DFT results

ε-dititanium nitride (No. 136), -3% uniaxial strain along [001] | HSE06 | D(E) averaged from about 0.2 eV below to about 0.2 eV above E_F 0.335 states/eV per atom | strain energy per atom 16.21 meV per atom | axial stress under uniaxial loading (tensile positive) -14.77 GPa
barium titanium germanate (Ba2TiGe2O8) (No. 100) | r²SCAN | Ti quadrupolar coupling magnitude 5.91 MHz | highest Ti NQR frequency 1.27 MHz | electric field gradient (EFG) V_zz at germanium nuclei -8.48 ×10²¹ V/m² | germanium electric field gradient (EFG) asymmetry parameter 0.90 | Ge quadrupolar coupling magnitude 40.2 MHz | highest Ge NQR frequency 6.24 MHz
RbLiWO4 (I-4) | PBEsol (remark: doubtful) | hole effective mass (harmonic mean over directions) 4.477 mₑ
PtSe2Br6 (P-1) | r2SCAN+rVV10 | formation energy relative to the convex hull 60 meV per atom | atomisation energy per atom 2.49 eV atom⁻¹ | D_calc 5.11 g/cm^3 | E_form (SOC) -0.208 eV atom⁻¹
B2 iron monosilicide, (1 1 0) slab, top layer FeSi, then FeSi | r²SCAN | surface energy per unit area 1.86 J/m²
AgMg2SnSe4 (No. 121) | r2SCAN+rVV10 | electric field gradient (EFG) V_zz at tin nuclei -2.77 ×10²¹ V/m² | tin electric field gradient (EFG) asymmetry parameter 0.00 | electric field gradient (EFG) V_zz at selenium nuclei 16.6 ×10²¹ V/m² | selenium electric field gradient (EFG) asymmetry parameter 0.07
hexagonal cadmium(II) sulfide, +3% biaxial strain in the (0001) plane | LDA | strain energy per atom 12.72 meV per atom | ⟨σ_∥⟩ (tension positive) 2.905 GPa
TaSi2(10-10)/KAs(001) stack | r2SCAN+rVV10 (remark: this method failed a lab check: work of separation) | interfacial work of separation 1.22 J/m²
Al2Te2S3 (No. 12), on the lattice of Ga2Te2S3 | HSE06+D3 (remark: doubtful: two programs disagree under rev-vdW-DF2) | electron band mass 0.43 mₑ
LaMnN3 (No. 2) | r²SCAN | formation energy relative to the convex hull 59 meV per atom | atomisation energy per atom 5.18 eV atom⁻¹ | D_calc 5.77 g/cm^3
Fe2CoPt6 (No. 69) | r²SCAN | bulk resistivity times mean free path along the axis where the product is largest 14.5 ×10⁻¹⁶ Ω m² | spin polarization of the current 40 %
Ag3BiCl7 (Cm) | HSE06 | calculated VBM–CBM gap 0.89 eV
FeRu5Sn6 (No. 12) | SevenNet-l3i5 (machine-learned potential) | Hill-averaged shear modulus G_H 36.22 GPa | aggregate Young's modulus Y (VRH) 99.46 GPa | Voigt-Reuss-Hill Poisson ratio ν_VRH 0.373 | aggregate compressional wave velocity V_P 4.463 km/s | v_t (polycrystal) 2.008 km/s | Θ_D (elastic) 250.0 K
Sc3NbAl8 (No. 160) | r²SCAN | bulk resistivity times mean free path along the axis where the product is largest 45.8 ×10⁻¹⁶ Ω m²
Rb2HfTaON3 (No. 61) | HSE06 | calculated minimum direct band gap 3.21 eV
SrMg3SiN4 (No. 88), Co-on-Mg substitution, site 16f at 0.02 0.41 0.56 | r2SCAN with HSE06 band edges | ZPL energy for electron capture by the +1 charge state 2.46 eV | relaxation energy for electron capture in charge state +1 0.70 eV | average phonon energy for electron capture in charge state +1 77 meV | lower limit of the Huang-Rhys parameter for electron capture at q = +1 9.1 | classical ΔE_b for nonradiative electron capture at charge +1 1.11 eV | peak photon energy emitted if electron capture by the +1 charge state is radiative 1.76 eV
PaOBr2 (No. 160) | HSE06 | calculated minimum direct band gap 2.09 eV
AgAu3Zn6 (P21/m) | r²SCAN | mean atoms-in-molecules (AIM) basin volume for Ag 17.1 Å^3 | mean atoms-in-molecules (AIM) basin volume for Au 20.3 Å^3 | mean atoms-in-molecules (AIM) basin volume for Zn 12.6 Å^3
Ni14AlP (P4/mmm) | r2SCAN+SOC | spin contribution to the magnetization 0.53 T
PdRh3Te8 (No. 12) | r2SCAN+rVV10 | width of the hyperbolic frequency range 0.00 eV | mean imaginary dielectric constant ε₂ due to interband transitions at wavelengths of 800 to 2500 nm 28
SmGa (No. 63) | r²SCAN | mean imaginary dielectric constant ε₂ due to interband transitions at wavelengths of 800 to 2500 nm 23
Li6CoFe(CO3)2(PO4)2 (No. 6) | HSE06 | calculated VBM–CBM gap 3.41 eV
AcAlNpO6 (P312) | r²SCAN | formation energy relative to the convex hull 1 meV per atom | atomisation energy per atom 6.49 eV atom⁻¹ | D_calc 7.46 g/cm^3 | E_form (SOC) -3.351 eV atom⁻¹
V3B2 (P4/mbm) | r²SCAN | volume-specific absorption cross-section σ_abs/V of a small sphere in H₂O (400–700 nm) 11 μm²/μm³ | volume-specific absorption cross-section σ_abs/V of a small sphere in H₂O (700–1350 nm) 4.4 μm²/μm³